When Ti3NiRh2GaAl2 (space group Amm2) is calculated with r2SCAN, the (ρλ)_max (worst transport axis) is 227 ×10⁻¹⁶ Ω m². When Hf3Fe2Au (space group P4/mmm) is calculated with r2SCAN, the (ρλ)_max (worst transport axis) is 81.0 ×10⁻¹⁶ Ω m². When SrPd6Ga4 (space group P-6m2) is calculated with r2SCAN, the (ρλ)_max (worst transport axis) is 18.9 ×10⁻¹⁶ Ω m². When Sc3Zr3RuBi2 (space group #189) is calculated with r2SCAN, the (ρλ)_max (worst transport axis) is 31.9 ×10⁻¹⁶ Ω m² and the transport spin polarization Pt is 15 %.